When Cs3La3S3Te2Se in Cm is calculated with SevenNet-0 (machine-learned potential), the lowest optical phonon at the zone centre (negative if imaginary) is 31.89 cm⁻¹.